Crystal & Space group & Case & Functional & Remark & Result \\
\hline
Fm-3m CoSi2(111) on P-3m1 Ba5Nb4O15(0001) & - & - & r2SCAN+rVV10 & this method failed a lab check: work of separation & ideal work of separation (W_sep) 0.40 J/m^2 \\
K4InCl5 & #12 & - & r2SCAN+rVV10 & - & average electron effective mass 1.90 m_e \\
La2Cu2SnSi & P-6m2 & - & DFT-r2SCAN & - & electronic DOS at the Fermi energy 0.38 per eV per atom \\
Co5Ni & #123 & fixed Rh5Ni cell & PBEsol+DMFT & - & largest persistent d-electron local moment in the paramagnet 1.586 μ_B; largest instantaneous d-electron local moment 1.876 μ_B \\
TlMgMnTe3 & P21/m & - & r2SCAN+rVV10 & - & E_hull 58 meV per atom; cohesive energy of the solid 3.10 eV atom⁻¹; D_calc 6.03 g/cm³; spin-orbit-corrected formation energy per atom -0.548 eV atom⁻¹ \\
Ga5As3S3 & #25 & electrons as charge carriers & r2SCAN + SOC & - & highest power factor normalised by the relaxation time at 300 K with a Seebeck coefficient of magnitude no less than 100 microvolts per K 2.6 ×10¹⁰ W/(m K² s); highest power factor normalised by the relaxation time at 600 K with a Seebeck coefficient of magnitude no less than 100 microvolts per K 11 ×10¹⁰ W/(m K² s); highest power factor normalised by the relaxation time at 900 K with a Seebeck coefficient of magnitude no less than 100 microvolts per K 26 ×10¹⁰ W/(m K² s) \\
LaRuIr2Al4 & #166 & - & DFT-r2SCAN & - & intensity reflection coefficient at 450 nm 46 %; intensity reflection coefficient at 550 nm 42 %; intensity reflection coefficient at 633 nm 48 %; intensity reflection coefficient at 650 nm 50 % \\
C2H5KN3O4PS & #2 & electrons as charge carriers & r2SCAN + SOC & - & peak thermoelectric power factor per relaxation time at 300 K 6.5 ×10¹⁰ W/(m K² s); peak thermoelectric power factor per relaxation time at 600 K 7.6 ×10¹⁰ W/(m K² s); peak thermoelectric power factor per relaxation time at 900 K 7.0 ×10¹⁰ W/(m K² s) \\